Calculated properties

Crystal, Symmetry, Theory, Remark, Result
Ca4Au, C2/m, r²SCAN, -, unit-cell volume 699.8 Å³; number of formula units Z 4
Au3Sr2, Immm, r²SCAN, -, volume of the conventional unit cell (Z = 2) 261.4 Å³
MgO4Se, Cmcm, PBE, -, cell volume V (Z = 4) 306.2 Å³
Se2W5, I4/mmm, r2SCAN+rVV10, -, cell volume V 243.0 Å³; number of atoms in the cell 14
Ni3W4, P6/mmm, r²SCAN, -, cell volume V 93.89 Å³; number of atoms in the cell 7
VPSe, Immm, PBEsol, -, cell volume (12 atoms) 177.9 Å³
N4RuTi2Zr, P-6m2, PET-OMat-S (machine-learned potential), -, cell volume 84.85 Å³; number of atoms in the cell 8
Nd2S2Te, P-3m1, PBE, -, unit cell volume (Z = 1) 143.3 Å³; volume per atom 28.66 Å³
CoHf2N2, Fmmm, PBEsol, -, conventional cell volume 226.5 Å³; number of atoms in the cell 20
C4H9AsO4S, Pc, r2SCAN+D4, -, cell volume 421.4 Å³; number of atoms in the cell 38
ClNa, -, PBEsol+D3, -, volume of the conventional unit cell 174.2 Å³; number of atoms in the cell 8
HfV5Cr2, I4/mmm, PBEsol, -, conventional cell volume 214.0 Å³; number of atoms in the cell 16
Cs2PdSe2, Immm, r²SCAN, -, unit-cell volume (10 atoms) 327.6 Å³
BiLi8O12Pb2Tl, P2, r²SCAN, -, unit cell volume 257.3 Å³; number of formula units Z 1; volume per atom 10.72 Å³
Ag4InS8Y3, C2/m, PBEsol, -, conventional cell volume (32 atoms) 817.9 Å³; volume per atom 25.56 Å³
Cu2GeSe4Zn, Ama2, r²SCAN, -, volume of the conventional unit cell (32 atoms) 697.3 Å³
Ca2HgO3, R-3m, r²SCAN, -, "volume of the unit cell (hexagonal axes, 18 atoms) 288.8 Å³"
AuNi3Sn6, R-3m, r²SCAN, -, cell volume V (hexagonal axes) 594.7 Å³; number of atoms in the cell 30; volume per atom 19.82 Å³
CrRh, Pmma, r2SCAN+rVV10, -, volume of the conventional unit cell 49.83 Å³; number of formula units Z 2; volume per atom 12.46 Å³
HITi, P63/mmc, SevenNet-0 (machine-learned potential), -, cell volume V (6 atoms) 142.9 Å³; volume per atom 23.82 Å³
Sn5GeSe6, C2/m, PET-MAD-S 1.6 (machine-learned potential), -, volume of the conventional unit cell 639.0 Å³; number of formula units Z 2
InNi2Tm2, Cmmm, r²SCAN, -, conventional cell volume (Z = 2) 193.3 Å³; volume per atom 19.33 Å³
Co4CuPt, Pmm2, HSE12, doubtful: the cell isn't fully relaxed, volume of the unit cell 77.33 Å³; number of atoms in the cell 6
CdMgTe2, P3m1, MACE-MPA-0 (machine-learned potential), -, conventional cell volume (4 atoms) 143.2 Å³; volume per atom 35.81 Å³
InS2Tl-III, -, r2SCAN+rVV10, -, cell volume V 189.8 Å³; number of formula units Z 2
HfO4Zr, Pban, PBE, -, unit-cell volume (12 atoms) 137.3 Å³
Mn2Nb2ScTa, Imm2, PET-OMAD-S (machine-learned potential), -, cell volume (12 atoms) 190.6 Å³
ramsdellite O2Ti, Pnma, HSE06, -, unit cell volume (12 atoms) 136.5 Å³
Na2S3SeSnZn, Cm, PBEsol, -, cell volume (16 atoms) 405.4 Å³
MgLi, R-3m, PBEsol, -, volume of the conventional unit cell (hexagonal axes) 119.0 Å³; number of atoms in the cell 6
AgInMgS3, Cm, PBEsol, -, cell volume 280.9 Å³; number of formula units Z 2
CdLiP, R-3m, r²SCAN, -, "volume of the conventional unit cell (hexagonal axes, Z = 12) 687.6 Å³"